First-principles data

With DFT-LDA, we obtain for InLuSi2O7 (C2, #5) a conventional cell volume of 263.8 Å³ and a number of formula units Z of 2. With r²SCAN, we obtain for RuAcGe (P4/nmm, #129) a unit-cell volume (6 atoms) of 144.1 Å³. Calculations on 2H-ZnSe with PET-OMAD-S (machine-learned potential) yield a unit-cell volume of 89.50 Å³ and a number of atoms in the cell of 4. Calculations on TaO5N (Pnma, #62) with r2SCAN+rVV10 yield a unit cell volume of 385.3 Å³ and a number of formula units Z of 4. With HSE, we obtain for Sn5Co2Lu2La2 (Cm, #8) a unit cell volume of 530.5 Å³ and a number of formula units Z of 2. Calculations on In5Ni (I4/mcm, #140) with PET-OMat-S (machine-learned potential) yield a volume of the conventional unit cell (Z = 4) of 552.2 Å³ and a volume per atom of 23.01 Å³. Calculations on Ba2IrNiCd4 (Amm2) with SevenNet-l3i5 (machine-learned potential) yield a volume of the conventional unit cell of 423.2 Å³ and a number of formula units Z of 2. Calculations on tiemannite (HgSe) with r²SCAN yield a conventional cell volume (8 atoms) of 236.4 Å³ and a volume per atom of 29.55 Å³. Calculations on AlZrB4 (Pmmm, #47) with GGA-PBE yield a volume of the unit cell (Z = 1) of 56.69 Å³. With GGA-PBE, we obtain for zinc-blende CdTe a volume of the unit cell (8 atoms) of 290.0 Å³. With r²SCAN, we obtain for Nb2PdSn (Immm) a cell volume V of 141.2 Å³ and a number of formula units Z of 2. Calculations on ZnTiO3 (Pnma) with r²SCAN yield a volume of the unit cell (20 atoms) of 198.2 Å³. With GGA-PBEsol, we obtain for HfAg2Se3 (Imm2, #44) a unit cell volume (12 atoms) of 316.4 Å³. Calculations on C15 Rh2La with PBE0 yield a volume of the conventional unit cell (24 atoms) of 442.6 Å³. With r²SCAN, we obtain for Sc12C5O (C2/m, #12) a unit-cell volume (Z = 2) of 624.6 Å³ and a volume per atom of 17.35 Å³. Calculations on CsCl-type CsI (Pm-3m, #221) with AM05 yield a volume of the unit cell (2 atoms) of 98.46 Å³ and a volume per atom of 49.23 Å³. With SevenNet-0 (machine-learned potential), we obtain for InAlW2S8 (Cm, #8) a conventional cell volume (24 atoms) of 501.2 Å³. With r²SCAN, we obtain for BaTiSe3 (P63/mmc) a unit-cell volume (Z = 2) of 263.1 Å³. With GGA-PBE, we obtain for BiAlSb2 (P-4m2) a unit cell volume (4 atoms) of 148.3 Å³ and a volume per atom of 37.07 Å³. Calculations on Sn3PbO4 (Pmm2, #25) with PBE+D3(BJ) yield a cell volume V (8 atoms) of 145.1 Å³. With r²SCAN, we obtain for NiK4Sb2S8 (P-1, #2) a unit cell volume (Z = 1) of 430.7 Å³. Calculations on cubic antiperovskite PbCa3O with rSCAN yield a unit cell volume of 113.8 Å³ and a number of atoms in the cell of 5. With r2SCAN+D3(BJ), we obtain for SnCdO2 (P4mm, #99) a unit-cell volume of 66.75 Å³ and a number of atoms in the cell of 4. With r²SCAN, we obtain for NH4I (Imm2, #44) a cell volume V of 193.6 Å³, a number of formula units Z of 2 and a volume per atom of 16.14 Å³.